formula  symmetry  system  method  remark  result
NbW4RuC6  P-6m2, #187  -  r2SCAN meta-GGA  -  basal-plane ρe-ph at 300 K 30.68 μΩ·cm; ρc (phonon-limited, 300 K) 890.5 μΩ·cm; electron mean free path at 300 K 4.114 nm
Ge0.75Cd0.25Se  Pnma  random alloy  HSE06 hybrid DFT  The cell didn't keep the structure that is given, since its atoms moved up to 2.6 Å from their sites and it was strained by 11%, so its values are those of a distorted form  bandgap calculated with spin–orbit coupling (SOC) 1.40 eV